Calculated properties

| crystal | symmetry | case | functional | remark | result |
|---|---|---|---|---|---|
| tetragonal HgH₂ | P4₂/mnm | - | PBEsol | - | lowest zone-center optical phonon frequency (negative if imaginary) 30.70 cm-1 |
| tetragonal Al₂AsSb | P4̄m2 | -2.4% uniaxial strain along [001] | PBEsol | - | lowest zone-center optical phonon frequency (negative if imaginary) 71.58 cm-1; lattice thermal conductivity (κ_xx + κ_yy + κ_zz)/3 at 300 K 34.86 W/mK; κ_ph(300 K) perpendicular to the c axis 37.28 W/mK; lattice thermal conductivity κ_L along c at 300 K 30.02 W/mK; isotopically pure lattice thermal conductivity κ_pure at 300 K, averaged over x, y and z 35.41 W/mK |
| Ga3Nb3Si2O13 | P-62m | - | r²SCAN | - | density ρ 4.53 g/cm³; energy above the convex hull of competing phases 146 meV per atom; cohesive energy E_c 5.94 eV/atom |
| tetragonal CsAsO₂ | P4̄ | - | r²SCAN | - | magnetic moment per atom 0.00 μB per atom |
| O3-NaCoO₂ | - | - | r2SCAN+U | - | density ρ 5.09 g/cm³; energy above the convex hull of competing phases -78 meV per atom |
| cubic LiSn₃ | F4̄3m | - | r²SCAN | - | V/N 29.1 Å³/atom |
| monoclinic VMo₃Te₈ | Pm | P replacing Te (site 4 of 8), 1 in 16 | r²SCAN | doubtful: it includes the strain energy of another functional's geometry | ΔE_sub 0.43 eV |
| fergusonite LaNbO4 | C2/c | +1.5% biaxial strain in the (001) plane | optB88-vdW | - | strain-induced change in total energy 1.367 meV per atom; average in-plane stress (tensile positive) 0.895 GPa |